DFT results

Calculations on trigonal PbB2O3F2 (space group P3, trigonal) with r2SCAN+rVV10 yield a total magnetic moment per formula unit of 0.00 μB.
Calculations on La2Cu (space group I4/mcm) with r2SCAN (remark: the magnetic order is undecided) yield a net moment per formula unit of 0.5 μB.
Calculations on hexagonal manganese titanium nitride MnTiN2 (space group P6_3mc, hexagonal) with r2SCAN yield a total spin moment per formula unit of 0.00 μB.
With r2SCAN, we obtain for CaCoOS (space group P63mc) a magnetic moment of 0.00 μB/formula unit.
With r2SCAN, we obtain for tetragonal magnesium cobalt palladium germanide Mg16Co15PdGe16 (space group I-42m, tetragonal) (remark: the magnetic order is undecided) a total magnetic moment per formula unit of 1.76 μB.
Calculations on stannite copper cadmium germanium sulfide with HSEsol yield a net magnetic moment of 0.00 μB per formula unit.
With r2SCAN, we obtain for rhombohedral NaTa2BS2 (space group R3m, rhombohedral) a total spin moment of 0.00 μB per formula unit.
Calculations on monoclinic CrSO4 (space group C2/c, monoclinic) with r2SCAN (remark: other calculations of this phase find no net moment) yield a net magnetic moment of 4.00 μB/formula unit.